{"compound": "CaRhIn", "space_group": "P-62m, #189", "method": "r2SCAN meta-GGA", "principal EFG component Vzz at the Ca site [×10²¹ V/m²]": -1.06, "ηQ(Ca)": 0.15, "modulus of the calcium nuclear quadrupole coupling e²Qq/h [MHz]": 1.05, "highest nuclear quadrupole resonance frequency of calcium [MHz]": 0.224, "principal EFG component Vzz at the In site [×10²¹ V/m²]": -2.14, "ηQ(In)": 0.28}
{"compound": "Ti3Si", "space_group": "I-4, #82", "method": "r2SCAN meta-GGA", "K0 [GPa]": 130}
{"compound": "Mg6Cu16Si7", "space_group": "Fm-3m, #225", "system": "neutral Si vacancy, 4a site (0, 0, 0), Si-rich conditions", "method": "r2SCAN meta-GGA", "remark": "ends as Cu on Si's site beside a vacancy of Cu", "unrelaxed E_form [eV]": 1.91, "change in total magnetic moment [μ_B]": 0.0}
{"compound": "BaPu(PO4)2", "space_group": "C2/m", "method": "r2SCAN+U", "per-atom electron population of the occupied P(3p) states": 1.0, "barycentre of the filled part of the P 3p band referenced to the valence band edge Ev [eV]": -4.97, "per-atom electron population of the occupied O(2p) states": 5.0, "barycentre of the filled part of the O 2p band referenced to the valence band edge Ev [eV]": -2.72}
{"compound": "Fe4Co2Al3Si3", "space_group": "Imm2", "method": "r2SCAN meta-GGA", "heat of formation [eV per atom]": -0.38}
{"compound": "YPd4AuAl2", "space_group": "I4/mmm, #139", "method": "r2SCAN meta-GGA", "net magnetic moment μ [Bohr magnetons per atom]": 0.00}
{"compound": "CdZn2S3(1 0 1) surface", "space_group": "Cc, #9", "system": "terminated by S over CdZn2S, from the bulk band edges", "method": "r2SCAN meta-GGA", "CBM depth below vacuum [eV]": 4.05}
{"compound": "SrGeTeO6", "space_group": "P312", "system": "at 600 K", "method": "r2SCAN meta-GGA", "median phonon group velocity (heat-carrying modes, minimum-κ direction) [km s⁻¹]": 1.9, "median phonon scattering time for heat-carrying modes in the direction of poorest heat conduction [ps]": 6.2}
{"compound": "pyrite-type GeN2", "system": "(001) plane strained biaxially by +1.5%", "method": "r2SCAN+D3(BJ)", "mean atomic volume [Å³/atom]": 8.7}
{"compound": "Mg6Al7", "space_group": "R-3m, #166", "method": "r2SCAN meta-GGA", "mean atomic volume [Å³/atom]": 19.1}
{"compound": "YCu2Al4", "space_group": "Pnma", "method": "r2SCAN meta-GGA", "reflectance (λ = 450 nm) [%]": 61, "reflectance (λ = 550 nm) [%]": 57, "reflectance (λ = 633 nm) [%]": 55, "reflectance (λ = 650 nm) [%]": 55}
{"compound": "Cd3Be2Te5", "space_group": "R3m, #160", "method": "DFT (PBEsol)", "heat of formation [eV per atom]": -0.28}